First-principles data

O1 Ti3 Zn1 (#221), (100) face
functional: r²SCAN
γ$_{surf}$: 1.59 J/m²

Ru1 Ta5 (#123), (110) face, slab thickness = 4.5 Å
functional: rev-vdW-DF2
remark: doubtful: it includes the strain energy of another functional's geometry
γ$_{surf}$: 2.86 J/m²

Pt4 W1 (#87), (231) face
functional: r²SCAN
γ$_{surf}$: 2.22 J/m²

Mo1 O5 Tl4 (#82), (101) face
functional: r²SCAN
γ$_{surf}$: 0.22 J/m²

Ca2 S4 Si1 (#62), (121) face
functional: r²SCAN
γ$_{surf}$: 0.58 J/m²

ZnHfN2 (R-3m), (11-20) surface, 8.3 Å film
functional: PET-OMAD-S (machine-learned potential)
γ$_{surf}$: 1.39 J/m²

Ca5Sm2Rh (C2/m), (201) surface
functional: r²SCAN
γ$_{surf}$: 0.52 J/m²

Zr3IrNi2Zn3 (P-62m), (10-10) surface, 12.2 Å film
functional: r²SCAN
γ$_{surf}$: 2.11 J/m²

Ag2 Ga3 Mg2 Na1 S8 (#3), (10-1) face
functional: r²SCAN
γ$_{surf}$: 0.52 J/m²

Al2 As3 In2 P1 (#156), (11-20) face, slab thickness = 8.2 Å
functional: PET-OMAD-S (machine-learned potential)
γ$_{surf}$: 0.55 J/m²

Li2 Nb2 S1 Se3 (#156), (11-20) face, slab thickness = 5.2 Å
functional: MACE-MPA-0 (machine-learned potential)
γ$_{surf}$: 0.89 J/m²

Ru12 W1 (#204), (001) face, slab thickness = 3.6 Å
functional: HSE06
remark: doubtful: it includes the strain energy of another functional's geometry
γ$_{surf}$: 2.85 J/m²

S2 Sn1 (#227), (100) face, terminated by S2 Sn1 over S2 Sn1
functional: r²SCAN
γ$_{surf}$: 0.39 J/m²

Be2 I1 Sb1 (#122), (100) face
functional: r2SCAN+rVV10
remark: perhaps lowered by a distortion
γ$_{surf}$: 0.57 J/m²

As4 Be1 Ge2 Hg1 (#82), (121) face
functional: r²SCAN
γ$_{surf}$: 0.58 J/m²

Cu1 O3 Sr2 (#71), (110) face
functional: r2SCAN+U+rVV10
γ$_{surf}$: 1.12 J/m²